Simulation summary

Crystal, Space group, Method, "Volume of the conventional unit cell (hexagonal axes, 57 atoms) [Å³]"
P2Te3O14, R-3m, r2SCAN+D4, 773.5